First-principles data

We ran SevenNet-0 (machine-learned potential) on Hf1 N4 Nb1 Zr2 [Pmmm, No. 47] and found that its E_form is -1.56 eV atom⁻¹.